Calculated properties

| Compound | Space group | Method | Remark | Net moment [μB per formula unit] |
|---|---|---|---|---|
| rhombohedral Ti$_{2}$BBr$_{2}$ | R-3m, no. 166 | rev-vdW-DF2 | - | 0.00 |
| monoclinic Sr$_{2}$(CN$_{2}$)Cl$_{2}$ | C2/m, no. 12 | r2SCAN | - | 0.00 |
| monoclinic Pd$_{5}$Ge$_{2}$ | C2/c, no. 15 | r2SCAN | - | 0.00 |
| tetragonal Nb$_{3}$Ga | P4/mmm, no. 123 | r2SCAN | - | 0.00 |
| rhombohedral CoReF$_{6}$ | R-3, no. 148 | PBE | - | 0.00 |
| orthorhombic Sr$_{6}$Fe$_{4}$O$_{13}$ | Cmmm, no. 65 | r²SCAN+U | - | 0.00 |
| monoclinic TlAg$_{2}$ReBr$_{8}$ | P2/m, no. 10 | r²SCAN+rVV10 | - | 0.00 |
| triclinic C$_{14}$H$_{22}$CuN$_{4}$ | P-1, no. 2 | LDA | another spin order may be lower | 1.00 |
| hexagonal Ti$_{2}$Li | P6$_{3}$/mmc, no. 194 | PBE | another spin order may be lower | 1.20 |
| Pd2Fe3Co2 | Imm2 | HLE17 | another spin order may be lower | 12.74 |
| PbMnCl5 | C2/c | r²SCAN+U+rVV10 | - | 0.00 |
| B1 Ni2 Zn1 | No. 63 | r2SCAN | - | 0.00 |